We ran r2SCAN on intermetallic MgNi₂ (Fd3̄m) and found that its volume of the unit cell (24 atoms) is 306.5 Å³ and its volume per atom is 12.77 Å³.
When K2Pt3Te4 (Fmmm) is calculated with r2SCAN+rVV10, the volume of the unit cell is 1056 Å³, the number of formula units Z is 4 and the volume per atom is 29.32 Å³.
When ScHfTi (P-6m2) is calculated with r2SCAN, the volume of the unit cell is 62.64 Å³ and the number of formula units Z is 1.
We ran r2SCAN+rVV10 on zinc gold gallium selenide (ZnAuGaSe₃) (Cm) and found that its volume of the unit cell (Z = 2) is 283.0 Å³.
When rubidium lithium iridium oxide (Rb₂LiIrO₆) (Fm3̄m) is calculated with MS0, the volume of the unit cell (Z = 4) is 560.6 Å³.
We ran r2SCAN on CuAgCdGeSe2Te2 (P1) and found that its volume of the unit cell (8 atoms) is 219.2 Å³.
We ran r2SCAN on Zn₂La₆O₆Te₂Se₃ (Imm2) and found that its volume of the unit cell (38 atoms) is 835.2 Å³ and its volume per atom is 21.98 Å³.
We ran r2SCAN on intermetallic Sc₅CdZn₄ (P4/mmm) and found that its volume of the unit cell is 191.3 Å³ and its number of formula units Z is 1.
When Ge₂N₂S (Cmc2₁) is calculated with PBEsol, the volume of the unit cell (20 atoms) is 315.5 Å³ and the volume per atom is 15.77 Å³.
When NbVN2 (P3m1) is calculated with rVV10, the volume of the unit cell is 48.90 Å³, the number of atoms in the cell is 4 and the volume per atom is 12.23 Å³.
We ran r2SCAN+rVV10 on orthorhombic PdSe₂ (Pbca) and found that its volume of the unit cell is 263.2 Å³ and its number of formula units Z is 4.
We ran r2SCAN on LaMgAg2 (Fm-3m) and found that its volume of the unit cell is 378.4 Å³ and its number of formula units Z is 4.